Crystal; Symmetry; Method; Result
Cd4Mg3SeTe6; R3m, no. 160; GGA-PBE; "unit cell volume (hexagonal axes) 1453 Å³; number of atoms in the cell 42"
monoclinic TaNi3; -; vdW-DF3-opt2; "unit cell volume (16 atoms) 193.9 Å³; volume per atom 12.12 Å³"
TaWC (tantalum tungsten carbide); P3m1, no. 156; PET-MAD-S 1.6 (machine-learned potential); unit cell volume (3 atoms) 39.28 Å³
Ca-Pd-Zn compound CaPdZn6; P4/mmm, no. 123; MACE-MPA-0 (machine-learned potential); "unit cell volume (8 atoms) 150.1 Å³; volume per atom 18.77 Å³"
CaGe2; I4/mmm; LDA; "unit cell volume 137.9 Å³; number of atoms in the cell 6"
CsAg5Te3 (cesium silver telluride); P42/mnm, no. 136; rev-vdW-DF2; "unit cell volume 977.0 Å³; number of atoms in the cell 36"
CoSnO3; R-3; rigid-ion Morse (force field); "unit cell volume (hexagonal axes) 344.7 Å³; number of formula units Z 6"
Rb2AgIrF6 (rubidium silver iridium fluoride); Fm-3m, no. 225; GGA-PBEsol; unit cell volume (Z = 4) 660.2 Å³
ScW4B5 (scandium tungsten boride); Cmcm, no. 63; r²SCAN; unit cell volume (40 atoms) 424.4 Å³
CuAl3Si2O9; Cm; rev-vdW-DF2; "unit cell volume (60 atoms) 664.8 Å³; volume per atom 11.08 Å³"
Zr3Mn3Ir3Si2Ge; Imm2, no. 44; HSE; unit cell volume (24 atoms) 346.4 Å³
Al5As4Sb; R3m, no. 160; GGA-PBEsol; "unit cell volume (hexagonal axes) 721.2 Å³; number of formula units Z 3"
V2RhC; R3m; HSE; unit cell volume (hexagonal axes, 12 atoms) 133.6 Å³
LaNbSi2 (lanthanum niobium silicide); Pmn21, no. 31; GGA-PBE; "unit cell volume 159.0 Å³; number of formula units Z 2; volume per atom 19.87 Å³"
Fe-Co compound Fe11Co5; P4/mmm, no. 123; r²SCAN; "unit cell volume (Z = 1) 183.0 Å³; volume per atom 11.44 Å³"
LaThSe4Cl4; C2, no. 5; HSE06+D3(BJ); "unit cell volume 555.6 Å³; number of formula units Z 2"